Simulation summary

formula & space group & method & result \\
\hline
CeFeGe2 & P-1 & DFT-r2SCAN & volume of the unit cell 155.8 Å³; number of formula units Z 2 \\
monoclinic AlScYN$_{3}$ & C2/m, No. 12 & MACE-MPA-0 (machine-learned potential) & volume of the unit cell 279.1 Å³; number of formula units Z 4 \\
orthorhombic Ga$_{2}$MgGeN$_{4}$ & Pmm2, No. 25 & PET-MAD-S 1.6 (machine-learned potential) & volume of the unit cell (8 atoms) 93.15 Å³ \\
orthorhombic GaHf$_{3}$C & Cmcm, No. 63 & DFT-r2SCAN & volume of the unit cell (20 atoms) 339.0 Å³; volume per atom 16.95 Å³ \\